Te₂O₃F₂ (P1̄, #2), carbon dopant on an oxygen site (C_O), site 2i at 0.01 0.87 0.7, in the growth that favours it most | r²SCAN+rVV10 with HSE06 band edges (remark: further charges may be stable) | ΔHf (EF = E_VBM + Eg/2) 4.27 eV
In₂Cu₂TeS₃ (C2, #5), tin dopant on an indium site (Sn_In), in the growth that favours it most | r²SCAN with HSE06 band edges | ΔHf (EF = E_VBM + Eg/2) 0.36 eV
Sr₆CaHfB₆O₁₈ (R3̄, #148), beryllium dopant on a boron site (Be_B), in the growth that favours it most | r²SCAN with HSE06 band edges | ΔHf (EF = E_VBM + Eg/2) 0.53 eV
GaZn₂O₂N (Cmc2₁, #36), gallium on the zinc site (Ga_Zn), in equilibrium with the phases into which the crystal would decompose | r²SCAN with HSE06 band edges (remark: further charges may be stable) | ΔHf (EF = E_VBM + Eg/2) -0.84 eV
VAlO₄ (P1̄, #2), hydrogen at an interstitial site (Hᵢ), in the growth that favours it most | r²SCAN with HSE06 band edges | ΔHf (EF = E_VBM + Eg/2) 0.17 eV
Al₂BeSiN₄ (I4̄2m, #121), magnesium dopant on an aluminum site (Mg_Al), in the growth that favours it most | r²SCAN with HSE06 band edges (remark: further charges may be stable) | ΔHf (EF = E_VBM + Eg/2) 1.75 eV
Zn₅Te₄S (Imm2, #44), zinc-site vacancy (V_Zn), site 2a at 0 0 0, in the growth that favours it most | r²SCAN+rVV10 with HSE06 band edges (remark: further charges may be stable) | ΔHf (EF = E_VBM + Eg/2) 0.23 eV
GaAgSiS₄ (I4̄, #82), nitrogen dopant on a sulfur site (N_S), in the growth that favours it most | r²SCAN with HSE06 band edges (remark: further charges may be stable) | ΔHf (EF = E_VBM + Eg/2) 2.06 eV
GaScSr₂S₅ (Cmc2₁, #36), fluorine dopant on a sulfur site (F_S), site 4a at 0 0.35 0.68, in the growth that favours it most | r²SCAN with HSE06 band edges (remark: further charges may be stable) | ΔHf (EF = E_VBM + Eg/2) 0.39 eV
PdNa₂O₂ (Immm, #71), vanadium dopant on a palladium site, in the growth that favours it most | r²SCAN with HSE06 band edges | ΔHf (EF = E_VBM + Eg/2) 4.62 eV
SnCdCuAgSe₄ (I4̄, #82), cadmium-site vacancy (V_Cd), in the growth that favours it most | r²SCAN+rVV10 with HSE06 band edges (remark: further charges may be stable) | ΔHf (EF = E_VBM + Eg/2) 1.21 eV
YSr₂SbO₆ (P2₁/c, #14), nitrogen dopant on an oxygen site (N_O), site 4e at 0.27 0.7 0.04, in the growth that favours it most | r²SCAN with HSE06 band edges | ΔHf (EF = E_VBM + Eg/2) 2.74 eV
In₂HgCu₂S₅ (Cm, #8), copper-site vacancy (V_Cu), site 2a at 0.19 0 0.19, in the growth that favours it most | r²SCAN with HSE06 band edges | ΔHf (EF = E_VBM + Eg/2) 0.37 eV
LaMg2NbN4 (Pmn21), Eu on La's site, in the growth that favours it most | r²SCAN with HSE06 band edges | ΔHf (EF = E_VBM + Eg/2) 0.44 eV
ZnCd₂MgSe₄ (I4̄, #82), zinc-site vacancy (V_Zn), in the growth that favours it most | r²SCAN+rVV10 with HSE06 band edges (remark: further charges may be stable) | ΔHf (EF = E_VBM + Eg/2) 1.80 eV
RhSr₂SbO₆ (P2₁/c, #14), nitrogen dopant on an oxygen site (N_O), site 4e at 0.32 0.01 0.26, in the growth that favours it most | r²SCAN with HSE06 band edges (remark: further charges may be stable) | ΔHf (EF = E_VBM + Eg/2) 3.36 eV